Simulation summary

ordered HgTe₀.₅S₀.₅ [P1, #1] was studied in PBEsol, where its formation energy equals -0.1 eV per atom.